Computed values

a film of PYO<sub>4</sub> on 4H-SiC was studied in dielectric-dependent PBE0 (remark: a learned potential made the glass), where its calculated insulator bandgap E<sub>g</sub> equals 8.07 eV.

Within dielectric-dependent PBE0, amorphous Hf0.8Sr0.2O1.8 on 4H-SiC (remark: a learned potential made the glass) is found to have a calculated insulator bandgap E<sub>g</sub> of 6.337 eV.

a film of Ca<sub>0.5</sub>Ti<sub>0.5</sub>O<sub>1.09</sub>N<sub>0.27</sub> on 4H-SiC was studied in dielectric-dependent PBE0 (remark: a learned potential made the glass), where its calculated insulator bandgap E<sub>g</sub> equals 4.579 eV.

Within dielectric-dependent PBE0, amorphous Ti0.6Ta0.4O2.2 on GaN (remark: a learned potential made the glass) is found to have a calculated insulator bandgap E<sub>g</sub> of 4.979 eV.

a film of Ta<sub>0.7</sub>La<sub>0.3</sub>O<sub>2.2</sub> on Si was studied in dielectric-dependent PBE0 (remark: a learned potential made the glass; this method failed its lab check), where its calculated insulator bandgap E<sub>g</sub> equals 5.723 eV.

Within dielectric-dependent PBE0, amorphous AlLuO3 on Si (remark: a learned potential made the glass; this method failed its lab check) is found to have a calculated insulator bandgap E<sub>g</sub> of 6.397 eV.

a film of SiO<sub>1.45</sub>N<sub>0.36</sub> on WS<sub>2</sub> monolayer was studied in dielectric-dependent PBE0 (remark: a learned potential made the glass; this method failed its lab check), where its calculated insulator bandgap E<sub>g</sub> equals 7.396 eV.

amorphous Al2Zn2O5 on GaN was studied in dielectric-dependent PBE0 (remark: a learned potential made the glass), where its calculated insulator bandgap E<sub>g</sub> equals 5.30 eV.